{"formula": "Na4CuTeO6", "sg": "C2/c", "xc": "r2SCAN", "magnetic moment per atom [μB per atom]": 0.1}
{"formula": "Cs2LaPuO6", "sg": "Fm-3m", "xc": "r2SCAN", "magnetic moment per atom [μB per atom]": 0.0}
{"formula": "TlZn2AuTe4", "sg": "I-42m", "xc": "r2SCAN", "magnetic moment per atom [μB per atom]": 0.0}
{"formula": "CrNp2Cl8", "sg": "C2/m", "xc": "r2SCAN+U+rVV10", "magnetic moment per atom [μB per atom]": 0.4}